First-principles data

monoclinic Fr2HgPo2 (C2/m, No. 12); r2SCAN+rVV10; mean Bader basin volume V_Bader of Fr 47.6 Å^3; mean Bader basin volume V_Bader of Hg 39.7 Å^3; mean Bader basin volume V_Bader of Po 58.0 Å^3
Sc4C2F (R-3m); r2SCAN; mean Bader basin volume V_Bader of Sc 13.4 Å^3; mean Bader basin volume V_Bader of C 18.0 Å^3; mean Bader basin volume V_Bader of F 13.9 Å^3
tetragonal Cu2F11Sr (I4/mcm, No. 140); r2SCAN; mean Bader basin volume V_Bader of Sr 16.3 Å^3; mean Bader basin volume V_Bader of Cu 7.2 Å^3; mean Bader basin volume V_Bader of F 14.5 Å^3
triclinic C18H20Li2O12 (P-1, No. 2); r2SCAN+rVV10; mean Bader basin volume V_Bader of Li 3.0 Å^3; mean Bader basin volume V_Bader of H 4.6 Å^3; mean Bader basin volume V_Bader of C 8.6 Å^3; mean Bader basin volume V_Bader of O 17.3 Å^3
Ca2Ru2GeSi (P4mm); r2SCAN; mean Bader basin volume V_Bader of Ca 15.2 Å^3; mean Bader basin volume V_Bader of Ru 20.3 Å^3; mean Bader basin volume V_Bader of Ge 26.8 Å^3; mean Bader basin volume V_Bader of Si 24.1 Å^3
monoclinic MoPt3W (C2/m, No. 12); r2SCAN; mean Bader basin volume V_Bader of W 13.4 Å^3; mean Bader basin volume V_Bader of Mo 12.8 Å^3; mean Bader basin volume V_Bader of Pt 16.8 Å^3
LaZnGa2Al (I-4m2); r2SCAN; mean Bader basin volume V_Bader of La 23.1 Å^3; mean Bader basin volume V_Bader of Zn 17.4 Å^3; mean Bader basin volume V_Bader of Ga 23.3 Å^3; mean Bader basin volume V_Bader of Al 12.3 Å^3
monoclinic BrCs2I5U (Cm, No. 8); r2SCAN+U; mean Bader basin volume V_Bader of Cs 43.4 Å^3; mean Bader basin volume V_Bader of U 21.4 Å^3; mean Bader basin volume V_Bader of I 54.5 Å^3; mean Bader basin volume V_Bader of Br 44.8 Å^3
orthorhombic AlNiZr (Pnma, No. 62); r2SCAN; mean Bader basin volume V_Bader of Zr 14.7 Å^3; mean Bader basin volume V_Bader of Ni 23.3 Å^3; mean Bader basin volume V_Bader of Al 9.8 Å^3
Y3Co7B2 (R-3m); r2SCAN; mean Bader basin volume V_Bader of Y 14.1 Å^3; mean Bader basin volume V_Bader of Co 14.1 Å^3; mean Bader basin volume V_Bader of B 8.9 Å^3
Y6Zn2Sb (Immm); r2SCAN; mean Bader basin volume V_Bader of Y 23.0 Å^3; mean Bader basin volume V_Bader of Zn 31.8 Å^3; mean Bader basin volume V_Bader of Sb 46.4 Å^3
triclinic C18H26Mo4N6O14 (P-1, No. 2); r2SCAN+rVV10; mean Bader basin volume V_Bader of N 11.0 Å^3; mean Bader basin volume V_Bader of H 5.3 Å^3; mean Bader basin volume V_Bader of Mo 9.5 Å^3; mean Bader basin volume V_Bader of C 7.4 Å^3; mean Bader basin volume V_Bader of O 17.1 Å^3